Q: What does r2SCAN give for Ni<sub>6</sub>Tm<sub>3</sub>Si<sub>2</sub> (space group Im-3m)?
A: The number of electrons per f.u. not assigned to any atom is 0.19.